Computed values

| Formula | Space group | Case | Theory | S (600 K, doping 1e+18 cm⁻³) [uV/K] | S (600 K, doping 1e+19 cm⁻³) [uV/K] | S (600 K, doping 1e+20 cm⁻³) [uV/K] |
|---|---|---|---|---|---|---|
| magnesium zinc oxide Mg3ZnO4 | Cm, monoclinic | free carriers (electrons) | HSE06 with spin–orbit coupling | -445 | -252 | -92 |